alpha-bismuth tetratitanate, oxygen-site chlorine, 8f (0.18, 0.26, 0.72), growth conditions giving the lowest defect formation energy | r2SCAN with HSE06 band edges (remark: further charges may be stable) | formation energy (charge +1, Fermi level at VBM): -0.76 eV | formation energy (charge 0, Fermi level at VBM): 2.83 eV